Simulation summary

HSE06 run on CsF6Pb2Rb (space group Pm, no. 6) finished: cell volume = 261.8 Å³, number of formula units Z = 1, volume per atom = 26.18 Å³
PET-OMat-S (machine-learned potential) run on CaF2-type In2Pt finished: unit cell volume (12 atoms) = 270.5 Å³
SCAN run on hcp Hf (space group P63/mmc) finished: unit cell volume = 43.00 Å³, number of atoms in the cell = 2, volume per atom = 21.50 Å³
r²SCAN+rVV10 run on CuH5LaNa (space group Ama2, no. 40) finished: unit cell volume = 388.5 Å³, number of atoms in the cell = 32
PBEsol run on SbTa8 (space group I4/mmm, no. 139) finished: cell volume = 324.7 Å³, number of formula units Z = 2, volume per atom = 18.04 Å³
TM run on Ag2Pb2Se3 (space group C2/m, no. 12) (remark: doubtful: it relaxed to a cell whose proportions differ from the given one's by over 8%) finished: unit-cell volume (14 atoms) = 344.5 Å³
r2SCAN run on Cu3Ge4Na2O12 (space group P-1, no. 2) finished: volume of the unit cell = 257.0 Å³, number of atoms in the cell = 21
PBEsol run on Cd2O6SnTi (space group R3, no. 146) finished: conventional cell volume (hexagonal axes) = 370.9 Å³, number of atoms in the cell = 30, volume per atom = 12.36 Å³
r²SCAN+rVV10 run on Cs2HfI5Cl (space group I4mm) finished: cell volume V = 750.1 Å³, number of formula units Z = 2, volume per atom = 41.67 Å³
rigid-ion Morse (force field) run on Ba2SiO4 (space group I4/mmm) finished: unit-cell volume (14 atoms) = 199.4 Å³
r²SCAN+rVV10 run on SnSeTe (space group P63mc) finished: volume of the unit cell (Z = 2) = 176.5 Å³
PET-OMAD-S (machine-learned potential) run on NaPt2S3 (space group R-3m) finished: volume of the conventional unit cell (hexagonal axes, Z = 6) = 727.1 Å³